Simulation summary

We ran HSE06 on BeAu2 [I4/mmm] and found that its calculated band gap is 0.00 eV.

When Li3Tl3CrBr8 [C2/m] is calculated with HSE06, the calculated band gap is 2.25 eV.

When HfMn4In [F-43m] is calculated with r²SCAN, the calculated band gap is 0.00 eV.

We ran r²SCAN+rVV10 on rutile (TiO2) and found that its calculated band gap is 2.22 eV. In the lab, it shows a band gap of 3.0 eV (rutile, direct).

We ran HSEsol on Y3Bi5O4 [C2] (on the lattice of Y3Sc5O4) and found that its calculated band gap is 0.00 eV.

When the Zr-Hf-Co compound ZrHf4Co [P4/mmm] (+2.4% axial strain in the [001] direction) is calculated with HSE12, the calculated band gap is 0.00 eV.

We ran HSE03 on the Zr-Ir-In-Al compound Zr2Ir2InAl [P-6m2] and found that its calculated band gap is 0.00 eV.

We ran LAK on sudburyite (PdSb) [P63/mmc] and found that its calculated band gap is 0.00 eV. In experiments on PdSb (P63/mmc), the band gap is 0 eV (B8_1, a metal, no gap).